First-principles data

Calculations on 1T-TaSe₂ with vdW-DF3-opt2 yield a volume of the unit cell (Z = 1) of 65.03 Å³. Calculations on rhombohedral Sr₃O₂F₂ in R-3m with DFT-r2SCAN yield a volume of the unit cell (hexagonal axes) of 351.8 Å³, a number of formula units Z of 3 and a volume per atom of 16.75 Å³. With MACE-MPA-0 (machine-learned potential), we obtain for monoclinic Pt₂NiAg₃ in C2/m a volume of the unit cell (Z = 2) of 189.5 Å³. Calculations on Sc2AlGaN4 in Cm with PET-OMat-S (machine-learned potential) yield a volume of the unit cell (16 atoms) of 166.7 Å³. With r2SCAN+rVV10, we obtain for monoclinic Bi₂CrO₄(SeO₄)₂ in C2/c a volume of the unit cell (Z = 4) of 1010 Å³ and a volume per atom of 14.85 Å³. Calculations on tetragonal ordered Ir₃Sn₀.₅Ge₀.₅ in I-42m with DFT-r2SCAN yield a volume of the unit cell (16 atoms) of 240.8 Å³. With r2SCAN+rVV10, we obtain for tetragonal CuCd₂GaTe₄ in I-4 a volume of the unit cell of 488.0 Å³ and a number of formula units Z of 2. Calculations on CaGeI4 in C2/m with HSE06+D3 yield a volume of the unit cell of 432.1 Å³ and a number of atoms in the cell of 12. Calculations on rhombohedral YBO₃ in R-3c with DFT-r2SCAN yield a volume of the unit cell (hexagonal axes) of 356.5 Å³ and a number of atoms in the cell of 30. Calculations on tetragonal LiMg₂NTe in P4/mmm with DFT-r2SCAN yield a volume of the unit cell (5 atoms) of 79.55 Å³. Calculations on cubic CsPbCl3 in Pm-3m with revPBE yield a volume of the unit cell (5 atoms) of 198.6 Å³. Calculations on orthorhombic Zn₃Y₆Al₂In in Immm with HSE12s yield a volume of the unit cell of 574.6 Å³ and a number of formula units Z of 2. With PET-OMat-S (machine-learned potential), we obtain for orthorhombic AgSb in Cmcm a volume of the unit cell (8 atoms) of 185.2 Å³. Calculations on cubic Na₂SrOsO₆ in Fm-3m with DFT-r2SCAN yield a volume of the unit cell (40 atoms) of 608.8 Å³. Calculations on cubic Na₃AgI₃Br in Pm-3m with SevenNet-0 (machine-learned potential) yield a volume of the unit cell of 248.1 Å³ and a number of atoms in the cell of 8. With DFT-PBEsol, we obtain for TiNiGe in P4/nmm a volume of the unit cell of 82.17 Å³, a number of formula units Z of 2 and a volume per atom of 13.69 Å³. Calculations on rhombohedral Sn₂GeSi in R3m with DFT-r2SCAN yield a volume of the unit cell (hexagonal axes) of 335.0 Å³ and a number of formula units Z of 3. With DFT-r2SCAN, we obtain for rhombohedral Lu₁₅In₄ZrN₂₀ in R3m a volume of the unit cell (hexagonal axes) of 1568 Å³, a number of formula units Z of 3 and a volume per atom of 13.07 Å³. Calculations on trigonal LiSr₂F₄ in P-3m1 with DFT-r2SCAN yield a volume of the unit cell of 245.7 Å³ and a number of formula units Z of 2. With PET-OMat-S (machine-learned potential), we obtain for tetragonal Ta₂NiPd₁₁Al₂ in I4/mmm a volume of the unit cell of 478.4 Å³ and a number of atoms in the cell of 32. With DFT-r2SCAN, we obtain for triclinic AgCdVSO₃ in P1 a volume of the unit cell of 125.7 Å³ and a number of atoms in the cell of 7. With DFT-PBE, we obtain for Tl2SiF6 in Fm-3m a volume of the unit cell (36 atoms) of 651.5 Å³. With DFT-HSE06, we obtain for cubic Pb₂CdSeO₆ in Fm-3m a volume of the unit cell of 519.4 Å³, a number of formula units Z of 4 and a volume per atom of 12.98 Å³. With DFT-HSE06, we obtain for orthorhombic FeP₄ in C222₁ a volume of the unit cell (Z = 4) of 278.5 Å³ and a volume per atom of 13.93 Å³. With r2SCAN+rVV10, we obtain for cubic NaBaHO in F-43m a volume of the unit cell of 1176 Å³, a number of formula units Z of 16 and a volume per atom of 18.38 Å³. Calculations on monoclinic Pd₃Pt₂In₂ in C2/m with DFT-r2SCAN yield a volume of the unit cell (14 atoms) of 228.5 Å³. With DFT-r2SCAN, we obtain for orthorhombic ordered Ba₀.₅Sr₀.₅Cu in Pmmn a volume of the unit cell of 255.4 Å³ and a number of atoms in the cell of 8. Calculations on tetragonal ScZrCdZn in P4mm with r2SCAN+D3(BJ) yield a volume of the unit cell of 78.26 Å³ and a number of formula units Z of 1. Calculations on triclinic SnPbSe₄O₁₂ in P-1 with SCAN+rVV10 yield a volume of the unit cell of 270.3 Å³, a number of formula units Z of 1 and a volume per atom of 15.02 Å³. With DFT-PBEsol, we obtain for diamond-cubic Ge in Fd-3m a volume of the unit cell (8 atoms) of 183.9 Å³. Calculations on calomel (HgCl) with MACE-MPA-0+D3(BJ) (machine-learned potential) yield a volume of the unit cell (8 atoms) of 226.2 Å³. Calculations on tetragonal Ra₄CuO₅ in I4/m with r2SCAN+rVV10 yield a volume of the unit cell (Z = 2) of 394.0 Å³.